First-principles data

| Compound | Space group | Case | Theory | Remark | Result |
|---|---|---|---|---|---|
| tetragonal Tl₂GaAlS₄ | I-4 | - | r2SCAN+rVV10 shifted to the HSE06 gap | - | lowest photon energy with direct absorption coefficient α_dir ≥ 1 μm⁻¹ 3.23 eV; calculated absorption onset relative to the band gap 0.38 eV; lowest photon energy with direct absorption coefficient α_dir ≥ 10 μm⁻¹ 3.65 eV; direct optical absorption coefficient α at λ = 589 nm 0.00 per μm; photovoltaic efficiency limit of a 0.5 μm film from direct optical transitions 2.2 % |
| diamond cubic Si | Fd-3m | B on Si's site next to P on Si's site | HSE06 | - | pair binding energy for B_Si⁻ + P_Si⁺ → (B_Si-P_Si)⁰ (energy released on pairing) 0.31 eV |
| monoclinic H₄MnO₂Br₂ | C2/m | neutral Mn interstitial (Mnᵢ), 36-atom supercell | PBEsol | not the ground state | maximum host-atom displacement 2.496 Å |
| rhombohedral Mn₄GeSe₈ | R-3m | - | r2SCAN+SOC | - | m_orb(Ge) for M ∥ c -0.002 Bohr magnetons |
| tetragonal Zr₃Se | P4₂/n | - | r2SCAN | - | g(EF) 0.66 per eV per atom |
| orthorhombic Fe₂CoPtB₂ | Fmm2 | neutral B-site vacancy (VB), 36-atom supercell | r2SCAN | - | electronic DOS in a window of about ±0.4 eV centered on the Fermi energy 0.558 states/eV per atom; spin polarization P close to the Fermi level -54.38 %; total spin moment per cell 40.56 Bohr magnetons; largest single-site spin moment (m_max) 2.849 Bohr magnetons |
| monoclinic Hg₂Ge₂As₃P | C2 | calculated at 300 K | r2SCAN+rVV10 | metallic, and in good metals electrons carry most of the heat; the lattice part leaves out scattering by electrons, so may be too high | κL,a 1.2 W m⁻¹ K⁻¹; b-axis lattice thermal conductivity 1.3 W m⁻¹ K⁻¹; κL,c 1.4 W m⁻¹ K⁻¹ |
| tetragonal Sc₁₂PdIn₃ | P4/mmm | - | r2SCAN | - | electron population outside the atomic regions per formula unit 0.61 |
| orthorhombic K₃AgTe₄ | Immm | - | r2SCAN+rVV10 | - | real dielectric function ε1(633 nm) -1.6; absorptive part ε2 of the complex permittivity for 633 nm light 4.6 |
| monoclinic Cs₅InCl₆ | C2/m | - | r2SCAN+rVV10 shifted to the HSE06 gap | - | lowest photon energy with direct absorption coefficient α_dir ≥ 1 μm⁻¹ 4.89 eV; calculated absorption onset relative to the band gap 0.01 eV; lowest photon energy with direct absorption coefficient α_dir ≥ 10 μm⁻¹ 4.98 eV; direct optical absorption coefficient α at λ = 589 nm 0.00 per μm; photovoltaic efficiency limit of a 0.5 μm film from direct optical transitions 0.0 % |
| tetragonal NaZnAs | P4/nmm | - | r2SCAN+rVV10 | - | formation energy per atom -0.5 eV/atom |
| P6₃/m Si₃N₄(11-20)/Fddd Ag₂SO₄(111) heterojunction | - | - | r2SCAN+rVV10 with HSE06 band edges | - | valence-band edge of Si₃N₄ above that of Ag₂SO₄ 1.07 eV; conduction-band edge of Si₃N₄ above that of Ag₂SO₄ 3.69 eV |
| monoclinic Ba₂VO(PO₄)₂ | C2/c | calculated at 300 K | r2SCAN+U | - | κ-weighted median phonon group velocity for transport along the least conductive direction 1.7 km/s; median lifetime of the phonons responsible for heat conduction along the hardest heat-flow direction 3.9 ps |
| rutile stannic oxide | P4₂/mnm | complex of Sn-site Nb and a Sn-site vacancy (NbSn–VSn) | HSE06 | Nb_Sn–v_Sn can rearrange into a lower defect; shallow levels aren't counted | minimum stable charge -3 e |
| tetragonal Zr₃Re₃OsBe₂ | P4₃22 | (113) facet | r2SCAN | - | surface energy per unit area 2.7 J/m^2 |
| monoclinic Ba₂Bi₂S₅ | C2/m | - | r2SCAN+rVV10 | - | Pugh's ratio B/G 2.82; P-wave velocity VP 3.85 km/s; transverse sound velocity 1.89 km/s; average sound velocity 2.12 km/s; Debye temperature TD 203 K; κph,min 0.44 W m⁻¹ K⁻¹ |
| rhombohedral Sr₃Zr₂Nb₂O₁₂ | R-3m | - | r2SCAN | - | Pugh's ratio B/G 1.84; P-wave velocity VP 7.78 km/s; transverse sound velocity 4.37 km/s; average sound velocity 4.86 km/s; Debye temperature TD 600 K; κph,min 1.6 W m⁻¹ K⁻¹ |
| tetragonal Pd₂CuGa | P4/mmm | -0.8% biaxial strain parallel to (001) | HISS | - | calculated VBM–CBM gap 0.0 eV |
| tetragonal Sr₂Pt₄ZnAs₃ | P-4m2 | - | r2SCAN | - | average volume per atom 20 Å3/atom |
| orthorhombic YIrGe₂ | Immm | (001) facet, half a plane of Y termination above 2 Ge | r2SCAN | - | isotropic part of the surface stress tensor (positive for tension) -0.8 N/m |
| amorphous Ge17As10Te73 | - | - | r2SCAN+rVV10 | a learned potential made the glass | harmonic lattice specific heat CV at 100 K 0.177 kJ/(kg K); harmonic lattice specific heat CV at 150 K 0.198 kJ/(kg K); harmonic lattice specific heat CV at 200 K 0.207 kJ/(kg K); harmonic lattice specific heat CV at 250 K 0.212 kJ/(kg K); harmonic lattice specific heat CV at 300 K 0.214 kJ/(kg K); harmonic lattice specific heat CV at 400 K 0.217 kJ/(kg K) |
| monoclinic Y₃Ni₄Al₂ | C2/m | - | r2SCAN | - | C46 9.2 GPa |
| cubic carbon diselenide | Pa-3 | - | rev-vdW-DF2 | - | calculated VBM–CBM gap 0.0 eV |
| PoSe2 | P-3m1 | temperature: 300, bands: hse06, carriers: electrons, doping: 19 | strained cells' stresses (r2SCAN+rVV10) | - | longitudinal modulus M passed to AMSET 53 GPa |